Simulation summary

K₂V₄O₁₀(SeO₃) (#1) by r2SCAN meta-GGA → shear modulus μ 13 GPa, modulus of elasticity 32 GPa
Ag₂MgGeTe₄ (#121) by HSE06 hybrid DFT → computed band gap E_g 0.81 eV
Y2Al (Pnma), (101) surface, ending in Al over Y and 2 Y by r2SCAN meta-GGA → half the trace of the surface stress tensor (tensile positive) 0.7 N/m
TaW (#227) by r2SCAN meta-GGA → electron-phonon resistivity at 300 K 7.1 μΩ cm